{"formula": "ZrSi2-type LuGe₂", "xc": "DFT-r2SCAN", "share of sunlight that a flat surface absorbs [%]": 37, "plasmonic quality −ε1/ε2 at 555 nm": 0.41, "reflectance at 555 nm [%]": 59, "transmittance of daylight through a film 10 nm thick [%]": 31, "contrast of the reflectance between polarisations at 555 nm [points]": 15}
{"formula": "Hg2NbS2", "sg": "Cmc21", "xc": "r2SCAN+rVV10", "share of sunlight that a flat surface absorbs [%]": 55, "plasmonic quality −ε1/ε2 at 633 nm": 0.00, "reflectance at 633 nm [%]": 43}
{"formula": "CsCl-type RhSi", "xc": "DFT-r2SCAN", "share of sunlight that a flat surface absorbs [%]": 38, "plasmonic quality −ε1/ε2 at 633 nm": 0.39, "reflectance at 633 nm [%]": 52, "transmittance of daylight through a film 10 nm thick [%]": 41, "contrast of the reflectance between polarisations at 633 nm [points]": 0, "mean ε2 of the transitions between bands from 800 to 2500 nm": 14.1}
{"formula": "Os₂ZrMg", "sg": "No. 225", "xc": "r2SCAN+rVV10", "share of sunlight that a flat surface absorbs [%]": 37, "plasmonic quality −ε1/ε2 at 633 nm": 0.42, "reflectance at 633 nm [%]": 46, "transmittance of daylight through a film 10 nm thick [%]": 39, "contrast of the reflectance between polarisations at 633 nm [points]": 0, "mean ε2 of the transitions between bands from 800 to 2500 nm": 38.1}
{"formula": "CuSeS", "sg": "No. 31", "xc": "DFT-r2SCAN", "share of sunlight that a flat surface absorbs [%]": 52, "plasmonic quality −ε1/ε2 at 633 nm": 0.00, "reflectance at 633 nm [%]": 21}
{"formula": "SbAs", "sg": "No. 225", "xc": "r2SCAN+rVV10", "share of sunlight that a flat surface absorbs [%]": 7, "plasmonic quality −ε1/ε2 at 633 nm": 3.49, "reflectance at 633 nm [%]": 93, "transmittance of daylight through a film 10 nm thick [%]": 13, "contrast of the reflectance between polarisations at 633 nm [points]": 0, "mean ε2 of the transitions between bands from 800 to 2500 nm": 140.3}
{"formula": "Al₂CuLi", "sg": "No. 164", "xc": "DFT-r2SCAN", "share of sunlight that a flat surface absorbs [%]": 39, "plasmonic quality −ε1/ε2 at 300 nm": 1.12, "reflectance at 300 nm [%]": 70, "transmittance of daylight through a film 10 nm thick [%]": 24, "contrast of the reflectance between polarisations at 300 nm [points]": 3, "ratio of the second-greatest to the greatest of the three principal plasma energies": 1}
{"formula": "PtCdSn", "sg": "F-43m", "xc": "r2SCAN+rVV10", "share of sunlight that a flat surface absorbs [%]": 25, "ratio of the second-greatest to the greatest of the three principal plasma energies": 1}